crystal & symmetry & theory & formation enthalpy [eV per atom] & experiment \\
\hline
CrF3 & R-3c & r²SCAN & -3.10 & formation enthalpy -265.2 kcal/mol (298 K) \\
Cr6 Ge1 Nb1 Sn5 & P-6m2 & r²SCAN & 0.35 & - \\